Calculated properties

According to r2SCAN, Ca4CmO(BO3)3 in Cm has a total magnetization of 0.00 μB per formula unit. At the r2SCAN+U level, LaCr2CmO6 in Pmc21, no. 26 shows a total magnetization of 0.00 μB per formula unit. According to r2SCAN, Cm6WO12 in R-3, no. 148 has a total magnetization of 0.00 μB per formula unit.